Calculated properties

NaCaHgSb (F-43m) by PBEsol => unit cell volume 417.7 Å³, number of formula units Z 4, volume per atom 26.11 Å³
Mg2CdS3 (Cmc21) by PBEsol+D3 => unit cell volume 555.7 Å³, number of formula units Z 4, volume per atom 23.15 Å³
PbSn5Se6 (C2/m) by r²SCAN => unit cell volume (24 atoms) 663.2 Å³
AgCd2AlO4 (I-42m) by PBEsol => unit cell volume 227.1 Å³, number of formula units Z 2
Ir2AlInO8 (P-1) by r²SCAN => unit cell volume 130.1 Å³, number of atoms in the cell 12
Cu4Pt4Au (Imm2) by EAM (force field) => unit cell volume 241.6 Å³, number of formula units Z 2, volume per atom 13.42 Å³
B2 MnHg by LDA => unit cell volume (Z = 1) 31.93 Å³
magnesium sulfide (MgS) (P63mc) by PBEsol => unit cell volume (Z = 6) 270.5 Å³, volume per atom 22.54 Å³